DFT results

Compound & Space group & Method & Result \\
\hline
Ta2Ru3Ga & P4/mmm & r2SCAN meta-GGA & average volume of tantalum atoms by Bader partitioning 12.9 Å³; average volume of ruthenium atoms by Bader partitioning 17.4 Å³; average volume of gallium atoms by Bader partitioning 11.9 Å³ \\
Ge4MnPd3Sr2 & P-4m2 & r2SCAN meta-GGA & average volume of strontium atoms by Bader partitioning 18.3 Å³; average volume of manganese atoms by Bader partitioning 15.0 Å³; average volume of palladium atoms by Bader partitioning 22.0 Å³; average volume of germanium atoms by Bader partitioning 20.5 Å³ \\
AlScTiZr & P4/nmm & r2SCAN meta-GGA & average volume of scandium atoms by Bader partitioning 14.5 Å³; average volume of zirconium atoms by Bader partitioning 23.9 Å³; average volume of titanium atoms by Bader partitioning 14.8 Å³; average volume of aluminum atoms by Bader partitioning 25.5 Å³ \\
GeS2Sc4 & Cmcm & r2SCAN meta-GGA & average volume of scandium atoms by Bader partitioning 12.9 Å³; average volume of germanium atoms by Bader partitioning 33.9 Å³; average volume of sulfur atoms by Bader partitioning 25.2 Å³ \\